DFT results

Within DFT-PBEsol, orthorhombic Sc4SnS3 (No. 65) is found to have a unit-cell volume of 301.2 Å³, a number of atoms in the cell of 16 and a volume per atom of 18.83 Å³. Sr2Bi2W3SiO16 (P-4) was studied in r2SCAN+rVV10, where its cell volume V equals 325.4 Å³ and its number of atoms in the cell equals 24. triclinic ScAlBr2Cl4 (No. 2) was studied in DFT-PBE, where its volume of the unit cell (8 atoms) equals 200.1 Å³. monoclinic ordered Cd0.6Zn0.4Se0.6S0.4 (No. 8) was studied in PET-OMat-S (machine-learned potential), where its conventional cell volume (20 atoms) equals 513.7 Å³. orthorhombic TiCl2 (No. 42) was studied in PET-OMAD-S+D3(BJ) (machine-learned potential), where its cell volume equals 214.3 Å³, its number of formula units Z equals 4 and its volume per atom equals 17.86 Å³. Lu5Mg24 (I-43m) was studied in DFT (r2SCAN), where its volume of the conventional unit cell equals 1378 Å³ and its number of formula units Z equals 2. Within DFT (LDA), NaCl-type VO is found to have a conventional cell volume (8 atoms) of 68.48 Å³ and a volume per atom of 8.560 Å³. Within DFT-PBEsol, trigonal CuInB2C2 (No. 164) is found to have a volume of the conventional unit cell of 60.72 Å³ and a number of formula units Z of 1. Sr2AuBi (Fm-3m) was studied in r2SCAN+rVV10, where its unit cell volume equals 496.2 Å³, its number of formula units Z equals 4 and its volume per atom equals 31.01 Å³. LiCu3 (Pmm2) was studied in PET-MAD-S 1.6 (machine-learned potential), where its unit-cell volume equals 46.42 Å³, its number of atoms in the cell equals 4 and its volume per atom equals 11.61 Å³. hexagonal Ca3SiO5 (No. 186) was studied in DFT (r2SCAN), where its cell volume (Z = 2) equals 244.8 Å³ and its volume per atom equals 13.60 Å³. kesterite-type Cu2MgSnSe4 was studied in r2SCAN+rVV10, where its volume of the unit cell (Z = 2) equals 379.0 Å³. Within DFT-PBEsol, Sr2Cu2Al (Immm) is found to have a conventional cell volume of 239.1 Å³, a number of formula units Z of 2 and a volume per atom of 23.91 Å³. Within PET-OMat-S (machine-learned potential), tetragonal HfSc3Pd2Au6 (No. 107) is found to have a unit cell volume (Z = 2) of 438.8 Å³ and a volume per atom of 18.28 Å³. Within DFT (LDA), ZrSiN2O (Cc) is found to have a cell volume (20 atoms) of 299.5 Å³ and a volume per atom of 14.98 Å³. Within r2SCAN+rVV10, YC (Pbam) is found to have a volume of the conventional unit cell (40 atoms) of 690.8 Å³. Within DFT-PBEsol, polar orthorhombic ZrO2 is found to have a volume of the unit cell of 134.8 Å³ and a number of formula units Z of 4. tetragonal BaMgZnGa2 (No. 119) was studied in MACE-MPA-0 (machine-learned potential), where its unit cell volume equals 245.2 Å³, its number of atoms in the cell equals 10 and its volume per atom equals 24.52 Å³. Ir2CuZn (P4mm) was studied in PET-OMAD-S (machine-learned potential), where its unit cell volume (Z = 1) equals 53.12 Å³. Within DFT-PBE, cubic Ta7Ni (No. 200) is found to have a unit cell volume (8 atoms) of 141.2 Å³ and a volume per atom of 17.65 Å³. Within MACE-MPA-0+D3(BJ) (machine-learned potential), monoclinic Mg2SnGeO6 (No. 12) is found to have a cell volume of 202.4 Å³ and a number of formula units Z of 2. orthorhombic CuO2 (No. 71) was studied in DFT-PBEsol (remark: doubtful), where its unit cell volume equals 117.6 Å³ and its number of atoms in the cell equals 12. tetragonal K2NiO2 (No. 139) was studied in r2SCAN+rVV10, where its conventional cell volume (Z = 2) equals 191.8 Å³ and its volume per atom equals 19.18 Å³. monoclinic HfZrN (No. 6) was studied in PET-OMat-S (machine-learned potential), where its cell volume (12 atoms) equals 190.0 Å³ and its volume per atom equals 15.83 Å³. cubic PdAl2 (No. 225) was studied in MEAM (force field), where its volume of the unit cell equals 188.1 Å³ and its number of atoms in the cell equals 12. tetragonal Th2Pd2In (No. 127) was studied in DFT (r2SCAN), where its cell volume equals 240.4 Å³ and its number of formula units Z equals 2. hexagonal Zr3Tc2Ga3B (No. 193) was studied in DFT (r2SCAN), where its cell volume V equals 285.3 Å³ and its number of atoms in the cell equals 18. Within DFT-PBE, monoclinic CdSiO3 (No. 8) is found to have a unit-cell volume (20 atoms) of 233.8 Å³. monoclinic Rb2Zn3O4 (No. 15) was studied in DFT (r2SCAN), where its unit cell volume equals 555.5 Å³, its number of atoms in the cell equals 36 and its volume per atom equals 15.43 Å³. cubic HfTcRuSb (No. 216) was studied in DFT (r2SCAN), where its conventional cell volume (16 atoms) equals 264.2 Å³. Within GFN1-xTB (tight binding), B7N5P2 (R3m) is found to have a volume of the unit cell (hexagonal axes, 42 atoms) of 316.7 Å³. triclinic Ag14Sn2Te9 (No. 2) was studied in r2SCAN+rVV10, where its conventional cell volume equals 644.2 Å³, its number of atoms in the cell equals 25 and its volume per atom equals 25.77 Å³.